First-principles data

CaPtSi (space group P21/c) was studied in PET-MAD-S 1.6 (machine-learned potential), where its conventional cell volume (12 atoms) equals 242.0 Å³.
antiperovskite Ba3SnO (space group Pm-3m) was studied in AM05, where its conventional cell volume equals 160.5 Å³, its number of formula units Z equals 1 and its volume per atom equals 32.09 Å³.
LiScS2 (space group Cm) was studied in r2SCAN meta-GGA, where its conventional cell volume (32 atoms) equals 571.2 Å³.
Within r2SCAN meta-GGA, Er3ONS2 (space group C2/m) is found to have a conventional cell volume of 523.0 Å³ and a number of formula units Z of 4.
Within DFT-LDA, SrCuGa3 (space group I4mm) is found to have a conventional cell volume (10 atoms) of 184.2 Å³.
Within GGA-PBEsol, ordered Hf1.5Zr0.5NbVN4 (space group P1) is found to have a conventional cell volume (16 atoms) of 170.9 Å³.
ZrTaSi (space group P4/nmm) was studied in r2SCAN meta-GGA, where its conventional cell volume equals 109.0 Å³, its number of atoms in the cell equals 6 and its volume per atom equals 18.16 Å³.
Within PET-OMat-S (machine-learned potential), SnGe4Se2Te3 (space group I4mm) is found to have a conventional cell volume of 550.0 Å³ and a number of formula units Z of 2.
Within r2SCAN meta-GGA, Y3Pt2Zn9 (space group Immm) is found to have a conventional cell volume of 485.8 Å³, a number of atoms in the cell of 28 and a volume per atom of 17.35 Å³.
Within GGA-PBE, zinc-blende CuCl is found to have a conventional cell volume (8 atoms) of 161.0 Å³ and a volume per atom of 20.13 Å³.
Within PW91, YPbPS (space group P4/mmm) is found to have a conventional cell volume (Z = 1) of 98.19 Å³.
Within GGA-PBEsol, cubic PbHfO3 is found to have a conventional cell volume (Z = 1) of 70.17 Å³.